Calculated properties

formula  symmetry  theory  result
HfGeS  P4/nmm  revTPSS  cell volume V (6 atoms) 102.5 Å³; volume per atom 17.09 Å³
lithium silver iodide (Li3AgI4)  Amm2  PBEsol  cell volume V 514.3 Å³; number of formula units Z 2
La-Mn-Ga compound LaMnGa2  P4/mmm  PBEsol  cell volume V (Z = 1) 75.27 Å³
CsCl-type PdLu  Pm-3m  LDA  cell volume V 37.54 Å³; number of formula units Z 1; volume per atom 18.77 Å³
La-Hg compound La3Hg  P63/mmc  PET-OMat-S (machine-learned potential)  cell volume V 257.2 Å³; number of atoms in the cell 8; volume per atom 32.15 Å³
Ni4La2GeSb3  P-4m2  r2SCAN  cell volume V (10 atoms) 193.9 Å³
Sb2Se3  Pnma  PBE+D3(BJ)  cell volume V (20 atoms) 527.3 Å³; volume per atom 26.37 Å³
palladium nickel platinum silicide (PdNiPtSi2)  Pmc21  r2SCAN  cell volume V (Z = 2) 132.4 Å³
ZnRb3P2H  Cm  r2SCAN  cell volume V (Z = 2) 513.2 Å³
SiC  P-6m2  PET-MAD-S 1.6 (machine-learned potential)  cell volume V (2 atoms) 17.31 Å³
V2Ba3O3S4  P63  HSE06  cell volume V 540.3 Å³; number of atoms in the cell 24
Ga4As3N  P-43m  r2SCAN+rVV10  cell volume V 153.6 Å³; number of formula units Z 1; volume per atom 19.20 Å³
strontium calcium arsenide (Sr3Ca5As4)  C2  r2SCAN+D4  cell volume V (24 atoms) 699.7 Å³; volume per atom 29.15 Å³
Zn2STe  R3m  Stillinger-Weber (force field)  cell volume V (hexagonal axes) 291.4 Å³; number of formula units Z 3; volume per atom 24.28 Å³
AlGa6NSb6  Imm2  PET-OMAD-S (machine-learned potential)  cell volume V (28 atoms) 702.6 Å³; volume per atom 25.09 Å³
Cs-K-Bi compound CsK2Bi  Fm-3m  AM05  cell volume V (Z = 4) 678.0 Å³
tin rhenium sulfide (SnReS4)  P2/m  rev-vdW-DF2  cell volume V (6 atoms) 120.5 Å³
GeHf2O6  C222  PBE  cell volume V (Z = 2) 397.4 Å³
Zn-Ga-Al compound Zn5Ga2Al12  Immm  r2SCAN  cell volume V 618.3 Å³; number of atoms in the cell 38; volume per atom 16.27 Å³
BiIn4Cu2SbTe4  C222  HSE06  cell volume V 781.1 Å³; number of atoms in the cell 24; volume per atom 32.55 Å³
Sc-Au-Pb compound ScAuPb5  P4/mmm  r2SCAN  cell volume V 197.2 Å³; number of formula units Z 1
radium strontium titanium oxide (RaSrTi2O6)  Pm-3m  r2SCAN+rVV10  cell volume V 500.4 Å³; number of formula units Z 4
AlSeBr  Pmn21  r2SCAN+D4  cell volume V (Z = 2) 167.9 Å³
ZrScTi2V2Ru2  P-4m2  r2SCAN+D3(BJ)  cell volume V (8 atoms) 129.7 Å³